r²SCAN gives LaPt2B (lanthanum platinum boride) (P6222, No. 180) a S11 + S12 at 0 K of 6.50 1/TPa, an elastic compliance constant s13 at T = 0 K of -4.72 1/TPa and an elastic compliance constant s33 at T = 0 K of 13.5 1/TPa.